Calculated properties

Crystal; Space group; Method; Result
tetragonal Cl5MnTl2; P4/mmm; r2SCAN+U+rVV10; "volume of the conventional unit cell 225.4 Å³; number of formula units Z 1; volume per atom 28.18 Å³"
Mg2AgAlS4; I-4; SOGGA11; "volume of the conventional unit cell 361.4 Å³; number of formula units Z 2"
rhombohedral NiO; R-3m; SevenNet-0 (machine-learned potential); cell volume V (hexagonal axes, Z = 3) 56.47 Å³
monoclinic Bi2Mo4O16Sr; C2/c; DFT (r2SCAN); "unit-cell volume 1285 Å³; number of formula units Z 4"